Calculated properties

According to r2SCAN, the sulfur-calcium pair (S(O)–Ca(Hf)) in monoclinic hafnium oxide [P2_1/c] has a metastable ε(+3/+2) − Ev of 0.32 eV, a metastable ε(+2/+1) − Ev of 1.40 eV, a metastable ε(+1/0) − Ev of 0.91 eV, a metastable ε(0/−1) − Ev of 2.23 eV and a metastable ε(−1/−2) − Ev of 1.54 eV.